r2SCAN+rVV10 run on Ba2Rh3 (P-3m1) finished: reflectance (450 nm) = 53 %, reflectance (550 nm) = 55 %, reflectance (633 nm) = 54 %, reflectance (650 nm) = 55 %
DFT (r2SCAN) run on ordered Mg0.5Zn0.5LaSn (Immm) finished: calculated band gap = 0.00 eV
DFT-PBEsol run on ordered In0.5Al0.5P0.25As0.75 (Cm) finished: lowest optical phonon at the zone centre (negative if imaginary) = 45.23 cm⁻¹
hybrid DFT (HSE06) run on Tl2LuSc5Te10 (Pm) finished: net moment = 0.00 μB per atom
DFT (r2SCAN) run on ScInSeS (R3m) finished: mean longitudinal polar phonon = 24 meV
r2SCAN+rVV10 run on F-43m CdTe (110) covered by I4/mmm Gd2BiO2 (001) (remark: this method failed a lab check: work of separation) finished: work of separation = 1.94 J/m²
DFT (r2SCAN) run on HgBeSe2 (P-4m2) (remark: without LO-TO splitting) finished: top optical phonon = 481 cm⁻¹
DFT (r2SCAN) run on LaCo2GeSi (I4mm) (remark: metallic, and in good metals electrons carry most of the heat) finished: electronic thermal conductivity by Wiedemann Franz at 300 K = 37 W/(m K), bulk over shear modulus = 1.52, longitudinal sound speed = 5.33 km/s, transverse sound speed = 3.15 km/s, mean sound speed = 3.49 km/s, Debye temperature = 407 K, minimum lattice thermal conductivity = 0.99 W/(m K)
r2SCAN+SOC run on PrBi2O4Br (P4/mmm) finished: undoped conductivity over relaxation time (900 K) = 0.0010 ×10¹⁸ per Ω m s
HSE06+SOC run on GaAs0.8125P0.1875/AlAs0.125P0.875 on In0.1875Al0.8125P(001) finished: electron barrier from the first layer into the second = -0.520 eV, hole barrier from the first layer into the second = 0.972 eV, calculated first layer's gap = 1.620 eV, calculated second layer's gap = 2.072 eV
DFT (r2SCAN) run on Mg2NiGa6 (C2/m) finished: absorption of a small sphere in water (400 to 700 nm) = 8.8 μm²/μm³, absorption of a small sphere in water (700 to 1350 nm) = 2.6 μm²/μm³
DFT (r2SCAN) run on PdCuAl2 (P4/mmm) (remark: metallic, and in good metals electrons carry most of the heat) finished: electronic thermal conductivity by Wiedemann Franz at 300 K (PBEsol) = 99 W/(m K), bulk over shear modulus = 2.64, longitudinal sound speed = 5.84 km/s, transverse sound speed = 2.93 km/s, mean sound speed = 3.29 km/s, Debye temperature = 410 K, minimum lattice thermal conductivity = 1.1 W/(m K)